r2SCAN run on CaLa2Mg [P4/mmm] finished: real part of the dielectric constant at a wavelength of 633 nm = -9.7, imaginary permittivity ε″ at 633 nm = 15
r2SCAN run on TmRu2Si2 [I4/mmm] finished: main component Vzz of the EFG tensor at Ru = 6.31 ×10²¹ V/m², asymmetry parameter η of the Ru EFG tensor = 0.00, Ru quadrupolar coupling constant CQ (absolute value) = 70.2 MHz, highest zero-field quadrupole resonance frequency of the Ru nuclei = 21.0 MHz, main component Vzz of the EFG tensor at Si = 1.89 ×10²¹ V/m², asymmetry parameter η of the Si EFG tensor = 0.00
HSE06 run on alpha-Al2O3 [R-3c], Fe on Al's site finished: (-2/-1) CTL above the VBM = 7.54 eV, (-2/-1) CTL below the CBM = 0.56 eV
r²SCAN+rVV10 run on CuS(0001)/α-W(111) interface finished: work per unit area to separate the interface into two free surfaces = 3.78 J m⁻², smallest cross-interface atomic separation = 2.22 angstrom, ΔΦ (film relative to the substrate) = -0.33 eV
r2SCAN run on AuInGa3 intermetallic [P21/m, #11] finished: electron occupation of the 4s subshell per gallium atom = 1.3, DOS-weighted average of E − EF over occupied Ga 4s states = -5.92 eV, electron occupation of the 4p subshell per gallium atom = 2.0, DOS-weighted average of E − EF over occupied Ga 4p states = -3.93 eV
r2SCAN run on YScAg2Sn2 intermetallic [P3m1, #156] finished: absorption cross section per unit volume of a small sphere in water from 400 to 700 nm = 13 μm²/μm³, absorption cross section per unit volume of a small sphere in water from 700 to 1350 nm = 2.8 μm²/μm³
r²SCAN+rVV10 run on ZnMnCr4Te8 [F-43m] finished: Mn-site μ_spin magnitude (incl. SOC) = 4.24 Bohr magnetons, Cr-site μ_spin magnitude (incl. SOC) = 3.21 Bohr magnetons, net spin moment with SOC = 17.03 μB per formula unit
rVV10 run on titanium molybdenum telluride (TiMoTe4) [P-6m2, #187] finished: formation energy from the elements = -0.3 eV per atom
r²SCAN+SOC run on Ca4BiSbO [I4mm, #107], electron carriers (remark: The undoped crystal's own electrons and holes change the coefficient by 10 μV/K or more up to 10¹⁸ per cm³ at 900 K, and the second set's often at heavier doping and lower temperature too. Those values hang on the gap, and on giving electrons and holes the same relaxation time. r2SCAN usually makes a gap too narrow. HSE06 gives these bands a gap of 1.09 eV) finished: maximum power factor divided by relaxation time at 300 K with a Seebeck coefficient magnitude of at least 100 μV/K = 2.7 ×10¹⁰ W/(m K² s), maximum power factor divided by relaxation time at 600 K with a Seebeck coefficient magnitude of at least 100 μV/K = 7.8 ×10¹⁰ W/(m K² s), maximum power factor divided by relaxation time at 900 K with a Seebeck coefficient magnitude of at least 100 μV/K = 21 ×10¹⁰ W/(m K² s)
r2SCAN run on YBiOS2 [Ima2, #46] finished: formation energy from the elements = -1.8 eV per atom
r2SCAN run on francium potassium bromide (FrKBr2) [R-3m, #166], in the FrKCl2 lattice (remark: without LO-TO splitting) finished: highest optical phonon frequency at Γ = 144 cm-1
r2SCAN run on CaAu2 [Imma] finished: critical temperature for superconductivity with Coulomb parameter μ* = 0.10 = 0.00 K, critical temperature for superconductivity with Coulomb parameter μ* = 0.16 = 0.00 K